First-principles data

We ran MACE-MPA-0 (machine-learned potential) on BaSr2O3 (space group Immm) and found that its unit-cell volume (12 atoms) is 242.1 Å³.

When the Ba-Zn-In compound Ba2Zn3In5 (space group Ibam) is calculated with DFT (r2SCAN), the unit-cell volume is 1059 Å³, the number of atoms in the cell is 40 and the volume per atom is 26.47 Å³.

We ran hybrid DFT (HSE06) on BaHfSiO5 (space group C2/c) and found that its unit-cell volume is 455.7 Å³, its number of formula units Z is 4 and its volume per atom is 14.24 Å³.

We ran MACE-MPA-0 (machine-learned potential) on ScGeNO2 (space group Imma) and found that its unit-cell volume is 205.3 Å³ and its number of formula units Z is 4.

When strontium tin tantalum oxide (Sr4Sn11TaO16) (space group P1) is calculated with DFT (r2SCAN), the unit-cell volume (Z = 1) is 586.2 Å³.

We ran r2SCAN+D4 on Si2H6S (space group I41md) and found that its unit-cell volume is 1038 Å³ and its number of atoms in the cell is 36.

When zirconium bromide (ZrBr4) (space group P2_1/c) is calculated with r2SCAN+rVV10, the unit-cell volume is 309.7 Å³, the number of formula units Z is 2 and the volume per atom is 30.97 Å³.

When Cs3RbC4O4 (space group Amm2) is calculated with MACE-MPA-0 (machine-learned potential), the unit-cell volume (24 atoms) is 518.0 Å³ and the volume per atom is 21.58 Å³.

We ran DFT-LDA on CuPt-ordered GaAlAs2 (space group R3m) and found that its unit-cell volume (hexagonal axes) is 268.3 Å³ and its number of atoms in the cell is 12.

When MgZn2Ti2Nb2O12 (space group R-3) is calculated with hybrid DFT (HSE06), the unit-cell volume (hexagonal axes, 57 atoms) is 620.7 Å³.

We ran DFT-LDA on magnesium cadmium zinc oxide (Mg2CdZnO4) (space group P3m1) and found that its unit-cell volume is 101.2 Å³, its number of formula units Z is 1 and its volume per atom is 12.65 Å³.

When barium tin oxide (Ba2SnO4) (space group I4/mmm) is calculated with DFT (PBE), the unit-cell volume (14 atoms) is 239.8 Å³.

We ran DFT (PBEsol) on Ag2SnAsS4 (space group P1) and found that its unit-cell volume (8 atoms) is 155.9 Å³.

We ran DFT (PBEsol) on CO2 (space group P6_422) and found that its unit-cell volume is 72.85 Å³ and its number of formula units Z is 3.

When indium gallium arsenide (InGaAs2) (space group R-3m) is calculated with DFT (PBEsol), the unit-cell volume (hexagonal axes) is 247.5 Å³, the number of formula units Z is 3 and the volume per atom is 20.62 Å³.

When ScAlO3 (space group R3m) is calculated with SevenNet-l3i5+D3(BJ) (machine-learned potential), the unit-cell volume (hexagonal axes) is 156.4 Å³ and the number of formula units Z is 3.

When cadmium beryllium selenide (CdBeSe2) (space group Cc) is calculated with r2SCAN+rVV10, the unit-cell volume is 1053 Å³ and the number of atoms in the cell is 48.

When praseodymium aluminum germanide (PrAlGe2) (space group P-3m1) is calculated with DFT (r2SCAN), the unit-cell volume (Z = 2) is 179.8 Å³ and the volume per atom is 22.48 Å³.

When hafnium niobium antimonide (Hf2NbSb) (space group P4/mmm) is calculated with SCAN+rVV10, the unit-cell volume is 80.24 Å³ and the number of atoms in the cell is 4.

We ran DFT (r2SCAN) on sodium manganese vanadium selenide (Na2Mn2VSe4) (space group C2/m) and found that its unit-cell volume (Z = 2) is 392.9 Å³.

We ran DFT (r2SCAN) on scandium indium aluminum nitride (Sc3InAlN5) (space group R3m) and found that its unit-cell volume (hexagonal axes) is 332.2 Å³ and its number of atoms in the cell is 30.

When MgZnSiO4 (space group R-3) is calculated with DFT (r2SCAN), the unit-cell volume (hexagonal axes, Z = 18) is 1566 Å³.

We ran HSE12s on Cd3Zn2Se3STe (space group Cm) and found that its unit-cell volume is 536.4 Å³, its number of formula units Z is 2 and its volume per atom is 26.82 Å³.

When bismuth nickel oxide (BiNiO3) (space group R3c) is calculated with DFT (r2SCAN), the unit-cell volume (hexagonal axes, Z = 6) is 342.3 Å³.

When Ca2Pd4SbAs3 (space group P-4m2) is calculated with DFT (r2SCAN), the unit-cell volume (10 atoms) is 199.1 Å³.

When ZrMoSi (space group I4/mmm) is calculated with WC, the unit-cell volume is 203.1 Å³ and the number of atoms in the cell is 12.

We ran DFT (r2SCAN) on WNbGe2Si2 (space group Amm2) and found that its unit-cell volume is 355.0 Å³ and its number of atoms in the cell is 24.

When calcium gold silicide (CaAu2Si2) (space group I4/mmm) is calculated with hybrid DFT (HSE06), the unit-cell volume (10 atoms) is 189.0 Å³.

When the Cr-Mn-Al compound Cr2Mn3Al (space group P4/mmm) is calculated with DFT (PBEsol), the unit-cell volume is 66.53 Å³ and the number of atoms in the cell is 6.

When LuSc3S3O4 (space group Amm2) is calculated with hybrid DFT (HSE06), the unit-cell volume (Z = 2) is 321.0 Å³.

We ran hybrid DFT (HSE06) on Na2AlGeO3N (space group Pmn2_1) and found that its unit-cell volume (16 atoms) is 204.2 Å³.

When sodium bismuth sulfide (NaBiS2) (space group R-3m) is calculated with DFT (PBE), the unit-cell volume (hexagonal axes, 12 atoms) is 294.6 Å³.